Simulation summary

Crystal	Symmetry	Functional	Mg–Pt nearest-neighbor distance [Å]	Mg–Zn nearest-neighbor distance [Å]	Y–Pt nearest-neighbor distance [Å]
Y-Mg-Pt-Zn compound Y3Mg3PtZn2	P-62m	r²SCAN	2.75	2.89	3.00